DFT results

Formula, Space group, Case, Theory, Remark, Result
TiTa3O6, R-3, "(21-34) surface, ending in TiO2 (out of TiTa3O6) over TaO2 (out of TiTa3O6), TiTa2O4 (out of TiTa3O6), Ta3O4 (out of TiTa3O6) and TiTa3O6", r²SCAN+U, -, unoccupied surface-state position below the conduction band edge 0.11 eV; average surface stress (f_xx + f_yy)/2 (positive in tension) 0.2 N/m
Co2HfGa, Fm-3m, -, r²SCAN + SOC, -, μ_orb of Co (spins ∥ c) 0.054 Bohr magnetons; m_orb(Co) for M ∥ a 0.051 Bohr magnetons
palladium platinum germanide (Pd4Pt5Ge4), #87, -, DFT (r2SCAN), -, formation enthalpy -0.36 eV per atom
Ni-Rh-In compound Ni2RhIn3, #65, "(221) surface plane, without spin polarization", DFT (r2SCAN), -, work function φ 4.29 eV
gallium antimonide-I, -, "V_Ga defect, growth conditions giving the lowest defect formation energy", r²SCAN+rVV10 with HSE06 band edges, further charges may be stable, defect formation energy of the +1 charge state for E_F at the valence band edge 2.48 eV; defect formation energy of the -2 charge state for E_F at the valence band edge 2.72 eV; defect formation energy of the -3 charge state for E_F at the valence band edge 2.86 eV
TmAcWO6, P312, Nb on W's site, r²SCAN with HSE06 band edges, -, luminescence band width at 300 K for capture of an electron by the defect with charge 0 0.69 eV
chromium nickel antimonide (CrNiSb2), #164, -, r²SCAN + SOC, -, magnetic anisotropy energy density -0.61 MJ/m³; magnetocrystalline anisotropy energy -0.30 meV per magnetic atom
C6H5I2N, #19, (010) in-plane biaxial strain of +1%, r²SCAN+D3(BJ), -, longest H–neighbour distance in the first coordination sphere 1.084 Å
HgSr2O2I2, #12, -, hybrid DFT (HSE06), -, computed E_g 3.85 eV
NbSi2 (niobium disilicide), #151, "neutral V_Nb defect, 27-atom cell, Si-rich growth conditions", DFT-PBEsol, -, defect formation enthalpy ΔH_f 2.13 eV
Fm-3m GeTe(100)/I-42m Cu2CdGeTe4(001) interface, -, -, r²SCAN+rVV10, -, work of separation W_sep 0.517 J m-2; shortest interfacial contact distance 2.62 Å; interfacial dipole -0.00428 eV
1L-PtS2 contacted by Re(10-10), -, -, r²SCAN+rVV10 with HSE06 band edges, "the sheet didn't stay whole; this method failed a lab check: a barrier's change between two contacts, against spectra", Schottky barrier Φ_n 1.78 eV; Schottky barrier Φ_p 0.871 eV
dysprosium rhodium carbide (DyRh3C), #221, -, DFT (r2SCAN), -, absorption cross section per unit volume of a small sphere in water from 400 to 700 nm 11 μm²/μm³; absorption cross section per unit volume of a small sphere in water from 700 to 1350 nm 3.6 μm²/μm³
eskolaite (chromia), -, -, r²SCAN+U, -, valence-band hole effective mass within the ab plane 5.4 m₀; hole eff. mass (c direction) 5.2 m₀
Al2CS, #115, -, PET-OMat-S (machine-learned potential), -, lowest q = 0 optical phonon frequency ν_opt (minus sign if imaginary) 218.9 cm-1
C8H8N2O2, C2/c, at 1.5 GPa, r²SCAN+D3(BJ), -, lowest q = 0 optical phonon frequency ν_opt (minus sign if imaginary) 82.51 cm-1